DFT results

compound & space group & case & method & remark & result \\
\hline
Ta₃AsP₆O₂₄ & R3 & - & r²SCAN & signs depend on the cell's orientation & ions' part of the Pockels coefficient (r33) -6.26 pm/V; ions' part of the Pockels coefficient (r13) -4.16 pm/V; ions' part of the Pockels coefficient (r51) -3.70 pm/V; ions' part of the Pockels coefficient (r11) -2.64 pm/V; ions' part of the Pockels coefficient (r41) 2.08 pm/V; ions' part of the Pockels coefficient (r22) -1.30 pm/V \\
CsPb2TiCl8 & P-1 & - & r²SCAN+U+rVV10 & - & magnetic moment 0.08 μB per atom \\
Ba3Ir(CN)3 & P63/m & Ir vacancy & HSE06 & - & transition level above valence band (+3/+2) 0.00 eV; transition level below conduction band (+3/+2) 1.13 eV; transition level above valence band (+2/+1) 0.34 eV; transition level below conduction band (+2/+1) 0.79 eV \\
fluorite CaF₂ & - & complex of a fluorine interstitial and substitutional oxygen on the fluorine site & HSE06 & another spin is within 0.1 eV & net spin moment (charge 0) 0 μB \\